triclinic rubidium niobate(0 1 -1) slab, terminated by half a plane of Rb over O, from the bulk band edges / HSE06 / CBM depth below vacuum 0.50 eV
Zn2GeS4 in I-42m, #121 / r2SCAN / m*_DOS (electrons) 0.42 mₑ / effective density of states in the conduction band at 300 K 6.7e+18 cm⁻³ / energy distance from the lowest conduction band to the next 0.71 eV / effective hole mass 1.2 mₑ / valence band DOS mass 2.7 mₑ / valence band effective density of states N_v at 300 K 1.1e+20 cm⁻³
MnNiSn4 in P4/mmm, #123 / BEEF-vdW (remark: not the ground state) / formation energy from the elements 0.02 eV per atom
Na3Tl3VCl8 in R-3m, #166 / r2SCAN+U+rVV10 / vanadium site moment 2.53 Bohr magnetons